{"formula": "FrLiCdSe2", "sg": "I-4m2", "xc": "r²SCAN+rVV10", "field gradient Vzz (Cd) [×10²¹ V/m²]": 3.07, "field gradient's asymmetry (Cd)": 0.00, "field gradient Vzz (Se) [×10²¹ V/m²]": -13.6, "field gradient's asymmetry (Se)": 0.94}
{"formula": "RbCu2Sc3Te6", "sg": "C2/m", "xc": "r²SCAN+rVV10", "field gradient Vzz (Rb) [×10²¹ V/m²]": -2.92, "field gradient's asymmetry (Rb)": 0.86, "quadrupole coupling size (Rb) [MHz]": 9.41, "highest NQR line (Rb) [MHz]": 5.26, "field gradient Vzz (Cu) [×10²¹ V/m²]": 1.39, "field gradient's asymmetry (Cu)": 0.58}
{"formula": "La3Hf2N6", "sg": "I4/mmm", "xc": "r2SCAN", "field gradient Vzz (Hf) [×10²¹ V/m²]": 36.9, "field gradient's asymmetry (Hf)": 0.00, "quadrupole coupling size (Hf) [MHz]": 3006, "highest NQR line (Hf) [MHz]": 644}
{"formula": "Ca5VO6", "sg": "C2/m", "xc": "r²SCAN+U", "field gradient Vzz (V) [×10²¹ V/m²]": -0.21, "field gradient's asymmetry (V)": 0.37, "quadrupole coupling size (V) [MHz]": 0.268, "highest NQR line (V) [MHz]": 0.057}
{"formula": "LaRuPtGa2", "sg": "P4/nmm", "xc": "r2SCAN", "field gradient Vzz (La) [×10²¹ V/m²]": -2.09, "field gradient's asymmetry (La)": 0.00, "quadrupole coupling size (La) [MHz]": 10.4, "highest NQR line (La) [MHz]": 2.24, "field gradient Vzz (Ru) [×10²¹ V/m²]": 16.1, "field gradient's asymmetry (Ru)": 0.00}
{"formula": "BaCa2V2O8", "sg": "R-3m", "xc": "r2SCAN", "field gradient Vzz (Ba) [×10²¹ V/m²]": -25.3, "field gradient's asymmetry (Ba)": 0.00, "quadrupole coupling size (Ba) [MHz]": 144, "highest NQR line (Ba) [MHz]": 72.1, "field gradient Vzz (Ca) [×10²¹ V/m²]": -4.03, "field gradient's asymmetry (Ca)": 0.00}
{"formula": "KTl(HF2)2", "sg": "I422", "xc": "r2SCAN", "field gradient Vzz (H) [×10²¹ V/m²]": 0.79, "field gradient's asymmetry (H)": 0.03, "quadrupole coupling size (H) [MHz]": 0.055, "highest NQR line (H) [MHz]": 0.041, "field gradient Vzz (F) [×10²¹ V/m²]": 9.56, "field gradient's asymmetry (F)": 0.11}
{"formula": "Ba2Fe2OSe2F2", "sg": "I4/mmm", "xc": "r2SCAN", "field gradient Vzz (O) [×10²¹ V/m²]": -5.16, "field gradient's asymmetry (O)": 0.06, "quadrupole coupling size (O) [MHz]": 3.19, "highest NQR line (O) [MHz]": 0.957, "field gradient Vzz (Se) [×10²¹ V/m²]": -3.57, "field gradient's asymmetry (Se)": 0.00}
{"formula": "Sr3ZrV2O9", "sg": "C2", "xc": "r²SCAN+U", "field gradient Vzz (Zr) [×10²¹ V/m²]": -2.02, "field gradient's asymmetry (Zr)": 0.89, "quadrupole coupling size (Zr) [MHz]": 8.61, "highest NQR line (Zr) [MHz]": 2.32, "field gradient Vzz (V) [×10²¹ V/m²]": 3.00, "field gradient's asymmetry (V)": 0.98}
{"formula": "V3CoRh6", "sg": "P21/m", "xc": "r2SCAN", "field gradient Vzz (Co) [×10²¹ V/m²]": 0.77, "field gradient's asymmetry (Co)": 0.35, "quadrupole coupling size (Co) [MHz]": 7.84, "highest NQR line (Co) [MHz]": 1.66}
{"formula": "AcScPd2Ga2", "sg": "P-3m1", "xc": "r2SCAN", "field gradient Vzz (Ac) [×10²¹ V/m²]": -18.8, "field gradient's asymmetry (Ac)": 0.00, "field gradient Vzz (Sc) [×10²¹ V/m²]": 2.31, "field gradient's asymmetry (Sc)": 0.00, "quadrupole coupling size (Sc) [MHz]": 12.3, "highest NQR line (Sc) [MHz]": 2.63}
{"formula": "In5Ga2Sn4", "sg": "C2/m", "xc": "r2SCAN", "field gradient Vzz (Ga) [×10²¹ V/m²]": -3.95, "field gradient's asymmetry (Ga)": 0.80, "quadrupole coupling size (Ga) [MHz]": 16.3, "highest NQR line (Ga) [MHz]": 8.98}